DFT results

triclinic CuCdSi3As5 (P1, No. 1), element: Si by r²SCAN, initial state alone → mean Si 2p3/2 core-electron binding energy (CEBE) neglecting final-state effects 100.77 eV, largest initial-state Si 2p3/2 core-level shift between any two sites 1.35 eV